Computed values

Compound; Space group; Case; Method; Remark; Result
Y3Cu5; #63; -; r²SCAN; -; formation energy per atom -0.24 eV/atom
Tl2AgSn3S8; #160; -; HSE; -; calculated Eg (one spin channel) 1.38 eV
Ba2Ga3Si; #38; -; DFT-LDA; -; average DOS within approximately ±0.4 eV of the Fermi level 0.603 states/eV per atom
SiB4O8; #121; -; HSE; -; calculated smallest valence-to-conduction band separation at the same k-point 7.35 eV
Ba2PtBi5; #107; -; r2SCAN+rVV10; -; volume 34.2 A^3/atom
BaPdO3; P63/mmc; -; GGA-PBEsol; -; volume 14.5 A^3/atom
AsSeCl; P3m1; +3% biaxial strain in the (0001) plane, other dimensions held; r2SCAN+D3(BJ); -; lowest ω_opt(Γ) (< 0 if imaginary) 67.47 cm⁻¹
RbKS; #62; holes; HSE06+SOC; -; "Seebeck coefficient S at T = 600 K and doping concentration 1e+18 cm⁻³ 798 μV/K; Seebeck coefficient S at T = 600 K and doping concentration 1e+19 cm⁻³ 599 μV/K; Seebeck coefficient S at T = 600 K and doping concentration 1e+20 cm⁻³ 402 μV/K; Seebeck coefficient S at T = 600 K and doping concentration 1e+21 cm⁻³ 215 μV/K"
Ge5Si5C2; #8; -; MS-PBEl; -; average DOS within approximately ±0.4 eV of the Fermi level 0.105 states/eV per atom
BaGe4O9; P321; holes; HSE06+SOC; -; "Seebeck coefficient S at T = 900 K and doping concentration 1e+18 cm⁻³ 827 μV/K; Seebeck coefficient S at T = 900 K and doping concentration 1e+19 cm⁻³ 628 μV/K; Seebeck coefficient S at T = 900 K and doping concentration 1e+20 cm⁻³ 430 μV/K; Seebeck coefficient S at T = 900 K and doping concentration 1e+21 cm⁻³ 230 μV/K"
Cs2NaGdAt6; #225; -; r2SCAN+rVV10; -; "absolute value of the spin moment μS at the Gd site (SOC included) 6.98 Bohr magnetons; total spin magnetization with SOC 6.99 μB per formula unit"
Na2Zr4(AsO4)3(PO4)3; #155; -; r²SCAN; -; volume 15.0 A^3/atom
YCoGe2; #63; -; MACE-MPA-0 (machine-learned potential); -; "polycrystalline shear modulus in the Voigt-Reuss-Hill approximation 40.11 GPa; E_Hill 106.9 GPa; ν_VRH 0.333; polycrystalline longitudinal elastic wave velocity vl 4.858 km s⁻¹; polycrystalline transverse sound velocity 2.431 km s⁻¹; Debye temperature from elastic constants 310.2 K"
CsRbAgP; P21/m; -; r2SCAN+rVV10; -; "EFG tensor eigenvalue Vzz for Cs -7.87 ×10²¹ V/m²; ηQ(Cs) 0.38; absolute value of eQV_zz/h at the cesium nucleus 0.653 MHz; highest zero-field quadrupole resonance frequency of the Cs nuclei 0.138 MHz; EFG tensor eigenvalue Vzz for Rb -2.81 ×10²¹ V/m²; ηQ(Rb) 0.31"
ScPd2Sb; Fm-3m; -; r²SCAN; -; "reflectivity (450 nm) 36 %; reflectivity (550 nm) 50 %; reflectivity (633 nm) 63 %; reflectivity (650 nm) 64 %"
TlV3O8; #13; -; HSE; -; calculated E_gap 2.02 eV
Ba2MgAu; #38; -; r²SCAN; -; "width of the hyperbolic region 0.00 eV; mean interband ε″ (800–2500 nm) 39"
rock-salt YSe; Fm-3m; -; v2-sregTM; -; "average DOS within approximately ±0.2 eV of the Fermi level 0.505 states/eV per atom; ⟨vF⟩ 8.305 10⁵ m/s"
U2Am3O10; #12; -; r2SCAN+U; -; "worst-axis ρ0λ 99.1 ×10⁻¹⁶ Ω m²; transport spin polarisation 100 %"
GaAl4P5; #119; -; HSE; -; "polycrystalline longitudinal elastic wave velocity vl 7.514 km s⁻¹; polycrystalline transverse sound velocity 4.410 km s⁻¹; Debye temperature from elastic constants 532.2 K"
SrAu2Ge2; I4/mmm; -; r2SCAN+rVV10; -; bulk modulus 84 GPa
SnCd3SSe3; #160; under 1 GPa pressure; r²SCAN; -; volume 23.0 A^3/atom
Y2Pd4CuSb3; P-4m2; -; r²SCAN; -; formation energy per atom -0.76 eV/atom
RbTlUCl6; #163; -; r2SCAN+U; -; volume 37.3 A^3/atom
PtGaTaTe5; #164; -; r2SCAN+rVV10; -; formation energy per atom -0.38 eV/atom
Rb2Pd3Se4; Fddd; Ba on Rb's site, in the growth that favours it most; r2SCAN+rVV10 with HSE06 band edges; further charges may be stable; E_f(q = +1, EF = E_VBM) -0.18 eV
CuSc2InN; #123; -; r²SCAN; -; "lowest ω_opt(Γ) (< 0 if imaginary) 78.12 cm⁻¹; ab-plane electron-phonon resistivity at 300 K 20.02 μΩ·cm; phonon-limited electrical resistivity ρc at 300 K 20.79 μΩ·cm; λep 0.320; electron MFP at 300 K 7.512 nm"
MgZn5O6; #21; biaxial ε∥ = +1.6%, (010) plane; GGA-PBEsol; -; "hole effective mass mh* harmonically averaged over directions 0.519 m_e; energy difference ΔE with respect to the unstrained lattice 1.674 meV/atom; mean in-plane normal stress in the tension-positive convention 1.443 GPa"
Fe4IrCuGe2; #115; -; rVV10; doubtful: it includes the strain energy of another functional's geometry; formation energy per atom 0.08 eV/atom
AuSn2Te3; #71; -; LAK; doubtful: it includes the strain energy of another functional's geometry; formation energy per atom -0.03 eV/atom
CuScZrS4; #74; -; r2SCAN+SOC; The undoped crystal's own electrons and holes change the coefficient by 10 μV/K or more up to 10¹⁹ per cm³ at 300 K, up to 10²⁰ at 600 K and up to 10²⁰ at 900 K, and the second set's often at heavier doping and lower temperature too. Those values, of which some even have their sign reversed, hang on the gap, and on giving electrons and holes the same relaxation time. r2SCAN usually makes a gap too narrow. HSE06 gives these bands a gap of 0.74 eV; "ratio of electrical conductivity to relaxation time at 300 K without doping 0.21 ×10¹⁸ per Ω m s; ratio of electrical conductivity to relaxation time at 600 K without doping 1.3 ×10¹⁸ per Ω m s; ratio of electrical conductivity to relaxation time at 900 K without doping 3.0 ×10¹⁸ per Ω m s"
BaPt2GaSn; #129; -; r²SCAN; -; "average partial charge on barium by Bader partitioning 1.31 e; average partial charge on platinum by Bader partitioning -1.16 e; average partial charge on gallium by Bader partitioning 0.46 e; average partial charge on tin by Bader partitioning 0.55 e"